DFT results

DFT (r2SCAN) run on Hf3N (space group #167) finished: unit-cell volume (hexagonal axes) = 416.2 Å³, number of formula units Z = 6, volume per atom = 17.34 Å³